Simulation summary

Crystal	Space group	Functional	Result
intermetallic PdCuAl2	P4/mmm, tetragonal	r2SCAN meta-GGA	size of the Cu NMR quadrupolar coupling C_Q 6.21 MHz; highest-frequency Cu NQR line 3.11 MHz; electric field gradient (EFG) V_zz at aluminum nuclei -0.14 ×10²¹ V/m²; electric field gradient asymmetry η at the aluminum nucleus 0.00; size of the Al NMR quadrupolar coupling C_Q 0.482 MHz; highest-frequency Al NQR line 0.145 MHz
intermetallic Sr2CaMg	Imm2, orthorhombic	r2SCAN meta-GGA	size of the Mg NMR quadrupolar coupling C_Q 2.07 MHz; highest-frequency Mg NQR line 0.619 MHz
CsRbPtH2 (cesium rubidium platinum hydride)	R3m, rhombohedral	r2SCAN+rVV10	size of the Rb NMR quadrupolar coupling C_Q 6.46 MHz; highest-frequency Rb NQR line 3.23 MHz
SrCoOSe	P63mc	r2SCAN meta-GGA	size of the Co NMR quadrupolar coupling C_Q 32.4 MHz; highest-frequency Co NQR line 6.89 MHz; electric field gradient (EFG) V_zz at oxygen nuclei 3.68 ×10²¹ V/m²; electric field gradient asymmetry η at the oxygen nucleus 0.06; size of the O NMR quadrupolar coupling C_Q 2.28 MHz; highest-frequency O NQR line 0.682 MHz